First-principles data

formula  space group  case  observed  functional  result
In2Zr3OF12  R-3m  -  -  DFT (r2SCAN)  max. polar LO freq. 674 cm^-1
TeO2  Pmc21  holes  -  r2SCAN+SOC  Seebeck coefficient α for a doping density of 1e+18/cm³ at 300 K 600 μV K⁻¹; Seebeck coefficient α for a doping density of 1e+19/cm³ at 300 K 402 μV K⁻¹; Seebeck coefficient α for a doping density of 1e+20/cm³ at 300 K 211 μV K⁻¹; Seebeck coefficient α for a doping density of 1e+21/cm³ at 300 K 68 μV K⁻¹
ZrSi2  P21/m  -  ZrSi2 (phase not stated): band gap 0 eV (metallic, no gap)  AM05  theoretical bandgap 0.00 eV
Y4C5  Pbam  Hf substituting for Y (5-fold site), 1 in 16  -  MACE-MPA-0 (machine-learned potential)  energy of substitution -0.19 eV
half-Heusler RuNbSb  F-43m  carbon substituting for antimony (CSb), in the growth that favours it most  -  r2SCAN with HSE06 band edges  ΔEf(q = +1) with the Fermi energy at the VBM 5.20 eV; ΔEf(q = 0) with the Fermi energy at the VBM 5.61 eV; ΔEf(q = -1) with the Fermi energy at the VBM 6.08 eV
Cs2Hg2PdCl8  C2/m  -  -  r2SCAN+rVV10 shifted to the HSE06 gap  optical absorption edge at 1 μm⁻¹ (direct transitions only) 4.21 eV; theoretical absorption onset relative to the band gap 0.81 eV; optical absorption edge at 10 μm⁻¹ (direct transitions only) 4.55 eV; direct contribution to the absorption coefficient at 589 nm 0.00 per μm; ideal solar cell efficiency for a 0.5 μm thick absorber with direct absorption only 0.6 %
AgPt2Ca4  R-3m  -  -  DFT (r2SCAN)  Pt 5d PDOS per atom integrated over occupied states 9.5; occupied Pt 5d band centre relative to EF -3.04 eV; Ag 4d PDOS per atom integrated over occupied states 9.9; occupied Ag 4d band centre relative to EF -5.37 eV
TiScO  P4/nmm  -  -  r2SCAN+rVV10  density of states N(E) averaged over approximately EF ± 0.2 eV 0.703 states/eV per atom
Cd2La2PSbO2  P4mm  neutral antisite cadmium on the antimony sublattice (CdSb), 32-atom cell  -  hybrid DFT (HSE06)  theoretical energy gap between occupied and unoccupied states 0.000 eV
SnCa2  Pnma  -  -  DFT (r2SCAN)  EFG Vzz (Sn) 2.20 ×10²¹ V/m²; asymmetry parameter η of the Sn EFG tensor 0.49
SrPd2Al5  Immm  -  -  DFT (r2SCAN)  abs(CQ) for Pd 12.6 MHz; highest zero-field quadrupole resonance frequency of the Pd nuclei 3.61 MHz
TiAuS2  R-3m  -  -  DFT (r2SCAN)  abs(CQ) for S 11.4 MHz; highest zero-field quadrupole resonance frequency of the S nuclei 5.69 MHz
Al0.5Ga0.5As/In0.5625Al0.4375P on GaAs(001)  -  -  -  HSE06+SOC  conduction band offset ΔEc (positive if lower in Al0.5Ga0.5As) -0.166 eV; valence band offset ΔEv (positive if lower in In0.5625Al0.4375P) 0.413 eV; theoretical Eg(Al0.5Ga0.5As) 1.96 eV; theoretical Eg(In0.5625Al0.4375P) 2.20 eV
Ni3MnZrSc  R3m  -  -  DFT (r2SCAN)  cell volume per atom 14.2 Å³ per atom
Ni2Co  C2/m  -  -  DFT (r2SCAN)  cell volume per atom 10.6 Å³ per atom
Cr6WV5  Cmmm  -  -  DFT (r2SCAN)  V 3d PDOS per atom integrated over occupied states 3.9; occupied V 3d band centre relative to EF -1.57 eV; W 5d PDOS per atom integrated over occupied states 5.0; occupied W 5d band centre relative to EF -2.57 eV; Cr 3d PDOS per atom integrated over occupied states 5.2; occupied Cr 3d band centre relative to EF -1.64 eV